DFT results

Ag2ZnIn2S5 in Cm by r2SCAN meta-GGA => static dielectric constant 9.7
LaNaOTe in P4/nmm, on the lattice of LaNaOSe by GGA-PBEsol => static dielectric constant 13.3
LaScO3 in R-3 by GGA-PBEsol => static dielectric constant 23.1; vs experiment: LaScO3 (Pnma): static permittivity 30 (298 K)
ZnSiAsP in I2₁2₁2₁, #24 by HSEsol => static dielectric constant 11.2
Ti₂O₂F₃ in Cc, #9 by r2SCAN+U and HSE06 => static dielectric constant 21.3
Ba₄P₃ in Pbam, #55 by r2SCAN and r2SCAN+rVV10 => static dielectric constant 23.2
LaBiS₃ in P2₁/m, #11 by r2SCAN and r2SCAN+rVV10 => static dielectric constant 37.7
BaAgAuS2 in Cmme by r2SCAN meta-GGA => static dielectric constant 22.1
MgZn₄Te₅ in I-4m2, #119 by r2SCAN+D4 => static dielectric constant 9.7
Cs₃OCl in Pnma, #62 by r2SCAN and r2SCAN+rVV10 => static dielectric constant 9.2
GaNbO4 in C2/m, +1.5% biaxial strain in the (001) plane by GGA-PBEsol => static dielectric constant 18.5
Ba2Mg2Sb2O in P63/mmc by r2SCAN and r2SCAN+rVV10 => static dielectric constant 15.4